Formula  Space group  Theory  Unit cell volume (hexagonal axes, Z = 3) [Å³]  Volume per atom [Å³]
TiTa2VC3  R3m  GGA-PBEsol  237.9  11.33